According to r2SCAN, Li$_{19}$Cu$_2$Zn$_3$Si$_8$ (space group P-4, tetragonal) has a conventional cell volume of 432.3 Å³ and a number of atoms in the cell of 32.
At the LDA level, Sn$_2$CSi (space group P-4m2, tetragonal) shows a volume of the unit cell (Z = 1) of 81.90 Å³.
According to r2SCAN, BaBi2Sb2O9 (space group I4/mmm) has a volume of the unit cell of 382.2 Å³ and a number of formula units Z of 2.
At the PBE level, LiHSe (space group P61) shows a cell volume V of 418.9 Å³ and a number of atoms in the cell of 18.
According to r2SCAN, TlCuPaS3 (space group Cmcm) has a conventional cell volume of 589.2 Å³ and a number of formula units Z of 4.
At the r2SCAN level, MoMnGe (space group Pnma) shows a unit cell volume (Z = 4) of 175.1 Å³.
At the r2SCAN+rVV10 level, Cs$_2$PdICl$_5$ (space group I4mm, tetragonal) shows a unit cell volume (Z = 2) of 549.2 Å³ and a volume per atom of 30.51 Å³.
According to r2SCAN+U, Cu3Fe(PO4)4 (space group Pm) has a unit cell volume (Z = 1) of 297.1 Å³.
At the HSE06 level, BeCuGaSe$_3$ (space group Cm, monoclinic) shows a volume of the unit cell (12 atoms) of 243.7 Å³ and a volume per atom of 20.31 Å³.
According to PBEsol, Pr$_2$Fe$_2$O$_3$Se$_2$ (space group I4/mmm, tetragonal) has a volume of the unit cell (Z = 2) of 277.7 Å³.
According to MACE-MPA-0 (machine-learned potential), HfAu$_4$Cd (space group C2/m, monoclinic) has a unit cell volume of 228.1 Å³ and a number of atoms in the cell of 12.
At the r2SCAN level, Ni3Pd12Zn (space group P4/mmm) shows a unit-cell volume of 226.2 Å³ and a number of formula units Z of 1.
According to rev-vdW-DF2, Al$_2$Ge$_4$O$_{11}$ (space group P-1, triclinic) has a unit cell volume (Z = 1) of 235.1 Å³ and a volume per atom of 13.83 Å³.
According to r2SCAN+U+rVV10, nickel dihydroxide (space group Pmn2$_1$, orthorhombic) has a unit cell volume (10 atoms) of 73.50 Å³.
According to OFR2, LuIr3B2 (space group P6/mmm) has a unit cell volume of 78.92 Å³, a number of formula units Z of 1 and a volume per atom of 13.15 Å³.
At the PBE level, CsTlTe (space group Pnma) shows a unit cell volume of 547.0 Å³, a number of atoms in the cell of 12 and a volume per atom of 45.58 Å³.